First-principles data

1. Ba2 Bi1 Pt4 Sb3 (space group P-4m2, #115): r2SCAN+rVV10 ρλ figure of merit along the worst transport axis 61.4 ×10⁻¹⁶ Ω m²
2. AgAl0.5Sc0.5O2 (space group R-3m, #166), randomly substituted solid solution: hybrid DFT (HSE06) computed E_gap with SO coupling 3.08 eV
3. As6 Ga7 N1 (space group R3m, #160): DFT (r2SCAN) mean atomic volume 21 Å3/atom
4. Cu1 Mn4 O8 (space group C2/m, #12): r2SCAN+U elastic constant C44 95.6 GPa, elastic constant C55 19.1 GPa, elastic constant C66 30.0 GPa, elastic constant C15 -23.9 GPa, elastic constant C25 -7.3 GPa, elastic constant C35 10.9 GPa
5. Ba1 Lu2 O4 (space group Fd-3m, #227): DFT (r2SCAN) linear pressure coefficient of Eg 17.6 meV/GPa, computed change in band gap per unit volumetric strain -2.11 eV, computed dE_g^dir/d ln V -2.43 eV, modulus of hydrostatic compression 120 GPa
6. Ca1 O5 V3 (space group Cmcm, #63): r2SCAN+rVV10 computed bandgap energy 0.1 eV
7. Bi1 H1 K4 (space group Cmcm, #63): r2SCAN+rVV10 shifted to the HSE06 gap na(589 nm) 2.74, index of refraction for b-polarized light (589 nm) 2.90, refractive index nc at 589 nm 2.89
8. Ca2 O6 Sn1 Ti1 (space group Fm-3m, #225): SevenNet-0 (machine-learned potential) lowest zone-centre optic mode frequency (negative when imaginary) -217.6 cm^-1
9. Sn4Ge2Se3Te3 (space group P2/m), at 4 GPa: DFT (r2SCAN) mean atomic volume 26 Å3/atom
10. Mn3Ir5 (space group Cmmm): r2SCAN+DMFT at 600 K with a fixed double counting, paramagnetic PM-state E_gap (DMFT) 0.0 eV, highest DMFT-calculated instantaneous local moment along the quantization axis 3.07 μ_B, maximum persistent local magnetic moment along one axis in the paramagnetic state (DMFT) 2.60 μ_B
11. triclinic Ca5(AsO4)3F apatite, (001) surface plane, CaF termination above As, from the bulk band edges: hybrid DFT (HSE06) surface electron affinity 1.1 eV
12. Lu1 O8 P1 Sb1 Y1 (space group I-4m2, #119), cell parameters taken from YLuPAsO8: DFT (r2SCAN) average nearest-neighbor distance 1.772 Å, mean distance d_avg of the 4 nearest atoms from the Sb site 1.833 Å
13. Ge3 Si1 Ti1 V1 (space group C2, #5): DFT (r2SCAN) mean distance d_avg of the 14 nearest atoms from the V site 2.863 Å
14. C17H17N3OS (space group P-1): r2SCAN+rVV10 n(C 2p) per atom summed over filled states 2.8, carbon 2p band centre (filled states only, valence band top at zero) -5.70 eV, n(H 1s) per atom summed over filled states 0.7, hydrogen 1s band centre (filled states only, valence band top at zero) -6.31 eV, n(O 2p) per atom summed over filled states 4.7, oxygen 2p band centre (filled states only, valence band top at zero) -3.79 eV
15. Ni1 Rh2 (space group P4/nmm, #129): DFT (r2SCAN) first-neighbor distance r(Ni–Ni) 2.47 Å, minimum Ni–Rh interatomic distance 2.57 Å, first-neighbor distance r(Rh–Rh) 2.66 Å
16. Mg2GeO4 (space group Fddd), (001) surface, 8.1 Å film: DFT (r2SCAN) surface energy γ 1.2 J/m2
17. elpasolite Cs2KCuF6, biaxially strained by -2.4% in the (111) plane: PBEsol+U+SOC highest spin moment of any atom 1.169 μ_B, max. abs. orbital moment on a single atom 0.110 μ_B
18. Ba1 O6 Sr1 Zr2 (space group Cmmm, #65), conduction electrons: r2SCAN+SOC thermopower S with 1e+18 carriers/cm³ at 300 K -470 uV/K, thermopower S with 1e+19 carriers/cm³ at 300 K -279 uV/K, thermopower S with 1e+20 carriers/cm³ at 300 K -128 uV/K, thermopower S with 1e+21 carriers/cm³ at 300 K -44 uV/K
19. Nb3 Pd1 (space group Pm-3n, #223): mBEEF density of electronic states g(E) within roughly 0.2 eV on either side of the Fermi level 1.098 states/eV per atom
20. Co2 La2 Si1 Sn1 (space group P4mm, #99): DFT (r2SCAN) bulk modulus B 59 GPa
21. Ce1 F1 I2 (space group P6_3/mmc, #194): r2SCAN+rVV10 shifted to the HSE06 gap static index of refraction (electronic only) 1.96, electronic dielectric constant 3.82, 589 nm refractive index 2.00, optical birefringence (λ → ∞) 0.047, birefringence Δn at 589 nm 0.049, Vd 33
22. Cu2 Hg1 In2 S5 (space group Cm, #8), Ru dopant on a Hg site: the study of a defect (r2SCAN, along one configuration coordinate) FWHM of the defect emission band at 300 K 0.22 eV, HR factor of the defect 5.6
23. Ir1 Ni8 S8 (space group Fm-3m, #225): DFT (r2SCAN) normalized volume derivative of the magnetic moment, (V/M)(dM/dV) 1.13, modulus of hydrostatic compression 138 GPa
24. Ca1 In4 Mn1 O8 (space group R3m, #160): r2SCAN+U mean atomic volume 14 Å3/atom
25. Co2 F6 Sr1 (space group P-31m, #162): r2SCAN+U mean atomic volume 14 Å3/atom
26. BaMo3As3 (space group P63/m): DFT (r2SCAN) minimum Mo–As interatomic distance 2.63 Å, minimum Ba–As interatomic distance 3.41 Å
27. In1 Sc1 Te3 (space group Cmc2_1, #36): hybrid DFT (HSE06) computed bandgap energy 1.2 eV
28. Hf1 Nb6 Sn6 (space group P6/mmm, #191): DFT (r2SCAN) bulk modulus B 120 GPa
29. Ba2GaO3Cl (space group P4/nmm), on the lattice of Ba2InO3Cl: sX-LDA computed bandgap energy 2.7 eV
30. Au1 Ce1 Fr1 S3 (space group Cmcm, #63): r2SCAN+rVV10 mean atomic volume 28 Å3/atom
31. Br6 Ca2 In1 K1 (space group R3, #146): DFT (r2SCAN) lowest zone-centre optic mode frequency (negative when imaginary) 34.65 cm^-1, mean clamped-ion dielectric constant 3.183, polarization-averaged long-wavelength refractive index 1.784, birefringence Δn (ne − no) -0.028
32. ScPd2Ga2Sn (space group P-3m1): DFT (r2SCAN) Pd quadrupolar coupling constant CQ (absolute value) 88.1 MHz, highest Pd NQR frequency 26.4 MHz, electric field gradient Vzz at Ga 9.63 ×10²¹ V/m², asymmetry parameter of the electric field gradient at Ga 0.00, Ga quadrupolar coupling constant CQ (absolute value) 39.8 MHz, highest Ga NQR frequency 19.9 MHz